crystal  space group  method  electron occupation of the 3p subshell per potassium atom  centroid of the occupied K 3p PDOS (E_VBM = 0) [eV]  electron occupation of the 2p subshell per carbon atom  centroid of the occupied C 2p PDOS (E_VBM = 0) [eV]  electron occupation of the 2p subshell per oxygen atom  centroid of the occupied O 2p PDOS (E_VBM = 0) [eV]
KC4O2F2  P2/c  r²SCAN  6.0  -11.51  2.3  -5.74  4.8  -2.76